First-principles data

Calculations on N replacing S in orthorhombic BaZnSnS4 [Fdd2, #43] (16b site (0.03, 0.38, 0.63)) with r2SCAN+rVV10 with HSE06 band edges yield a transition level below conduction band (+2/0) of 2.85 eV, a transition level above valence band (0/-1) of 1.15 eV and a transition level below conduction band (0/-1) of 2.26 eV.